Computed values

According to r²SCAN, CaAu2GaGe [P4/nmm] has a mean net atomic charge of Ca from Bader analysis of 1.46 e, a mean net atomic charge of Au from Bader analysis of -0.97 e, a mean net atomic charge of Ga from Bader analysis of 0.41 e and a mean net atomic charge of Ge from Bader analysis of 0.07 e.
At the r2SCAN+U level, Na2CoCl2F2 [C2/m] shows an effective density of states in the valence band at 300 K of 6.9e+20 cm⁻³, a separation of the two highest valence bands in the VBM spin channel of 0.16 eV and a depth of the opposite-spin valence-band top below the VBM of 0.21 eV.